First-principles data

r2SCAN+rVV10 run on BiSc₂Yb [Cmcm, #63] finished: plasma energy = 1.03 eV, r.m.s. Fermi speed = 1.40 ×10⁵ m/s, resistivity–mean free path product (ρλ) = 71.8 ×10⁻¹⁶ Ω m², smallest principal plasma frequency = 0.58 eV, highest plasma frequency ωp in any direction = 1.32 eV, ρ0λ along the best axis = 48.2 ×10⁻¹⁶ Ω m²
PET-MAD-S 1.6 (machine-learned potential) run on AgAuBa₂In [Imm2, #44] finished: lowest zone-center optical phonon frequency (negative if imaginary) = 47.43 cm⁻¹
HSE run on GaPt₁₀Sn [P1̄, #2] finished: cell volume per atom = 15 Å3/atom
r2SCAN+rVV10 run on CuSbTe [C2/m, #12] finished: interband ε2 at 3 eV = 16, interband ε2 at 5 eV = 11
r²SCAN run on In₄SnSr₂Zn₃ [P4̄m2, #115] finished: unscreened Drude ħω_p = 4.53 eV, minimum unscreened plasma energy over polarizations = 2.11 eV, lowest plasmon energy = 11.25 eV, −ε1/ε2 at 633 nm = 0.11, solar absorptance of an opaque sample = 38 %, T_vis of a 10 nm film = 17 %
r²SCAN run on ZrV2 [P63/mmc] finished: V–V nearest-neighbor distance = 2.60 Å, NN Zr–V separation = 3.06 Å
r2SCAN+U run on SnVO2 [C2/m] finished: plasma energy = 6.25 eV, r.m.s. Fermi speed = 14.0 ×10⁵ m/s, resistivity–mean free path product (ρλ) = 17.8 ×10⁻¹⁶ Ω m², highest plasma frequency ωp in any direction = 7.66 eV, ρ0λ along the best axis = 11.9 ×10⁻¹⁶ Ω m²
r2SCAN+rVV10 run on At₂H₄N [P4₂/nmc, #137] finished: magnetic moment = 0.0 μ_B/atom
r²SCAN run on Ni₂Pt [Immm, #71] finished: ρ × λ (worst axis) = 6.60 ×10⁻¹⁶ Ω m², transport spin polarisation = 21 %
r2SCAN+rVV10 run on C₁₈H₁₄Cl₄N₂O₆ [P1̄, #2] finished: density-of-states mass of conduction electrons = 16 m0, CB effective density of states at 300 K = 1.5e+21 cm^-3, ΔE to next CB = 1.20 eV, hole effective mass mp* = 5.1 m0, mdh* = 5.6 m0, effective density of states for holes at T = 300 K = 3.3e+20 cm^-3
HSE06 + SOC run on cubic antiperovskite BiNSr₃, holes finished: thermopower at 600 K for a doping level of 1e+18 cm⁻³ = 411 uV/K, thermopower at 600 K for a doping level of 1e+19 cm⁻³ = 225 uV/K, thermopower at 600 K for a doping level of 1e+20 cm⁻³ = 87 uV/K
r²SCAN run on YRh4Al8 [I4/mmm] finished: unscreened Drude ħω_p = 3.95 eV, minimum unscreened plasma energy over polarizations = 3.60 eV, lowest plasmon energy = 18.21 eV, −ε1/ε2 at 633 nm = 0.85, solar absorptance of an opaque sample = 36 %, T_vis of a 10 nm film = 43 %
HSE06 + SOC run on CsCl-type OsTi, electrons finished: thermopower at 600 K for a doping level of 1e+18 cm⁻³ = -1 uV/K, thermopower at 600 K for a doping level of 1e+19 cm⁻³ = -1 uV/K, thermopower at 600 K for a doping level of 1e+20 cm⁻³ = -1 uV/K, thermopower at 600 K for a doping level of 1e+21 cm⁻³ = -2 uV/K
HSE06+D3(BJ) run on NbSe₄V [R3m, #160], 1:1 superlattice finished: calculated bandgap = 0.0 eV
r²SCAN run on Ba₂C [C2/m, #12] finished: cell volume per atom = 40 Å3/atom
SCAN+rVV10 run on AlC₂Ga₃O₂ [Fmm2, #42] finished: cell volume per atom = 12 Å3/atom
r2SCAN+rVV10 run on Ac(111) deposited on RbLuSe₂(112̄0), lattice match 2 finished: d_min (film–substrate) = 3.18 Å, interface dipole = 0.629 eV
HSEsol run on LiAgSO4 [I-4] finished: calculated minimum direct band gap = 5.209 eV
r²SCAN run on Ag₃F₁₂Sr [R3̄c, #167] finished: ΔHf = -1.6 eV/atom
r²SCAN run on monoclinic HfO2 [P21/c], In on Hf's site next to interstitial F (remark: In_Hf–F_i can rearrange into a lower defect; F_i can rearrange into a lower defect) finished: Eb for (In_Hf–Fᵢ)′′ from In_Hf′ + Fᵢ′ (isolated defects minus complex) = -0.05 eV
r2SCAN with HSE06 band edges run on Ba2InTaO6 [Fm-3m], Ta on In's site (remark: further charges may be stable) finished: ε(3−/4−) − Ev = 5.49 eV
r2SCAN+U run on krausite (KFe(SO₄)₂·H₂O) finished: K RMS displacement per axis at 0 K = 0.065 Å, Fe RMS displacement per axis at 0 K = 0.043 Å, H RMS displacement per axis at 0 K = 0.159 Å, S RMS displacement per axis at 0 K = 0.044 Å, O RMS displacement per axis at 0 K = 0.067 Å
r2SCAN + SOC run on SrAl4O7 [C2/c], electrons finished: peak relaxation-time-normalized power factor at 300 K = 2.7 ×10¹⁰ W/(m K² s), peak relaxation-time-normalized power factor at 600 K = 7.7 ×10¹⁰ W/(m K² s), peak relaxation-time-normalized power factor at 900 K = 14 ×10¹⁰ W/(m K² s)
r2SCAN+rVV10 run on Ti₃C₂Cl₂–monolayer WSi₂N₄ interface finished: Wad (unrelaxed) = 0.292 J m-2, interfacial separation d_int = 3.26 Å, contact work function = 4.75 eV, sheet-induced vacuum level shift = -0.0184 eV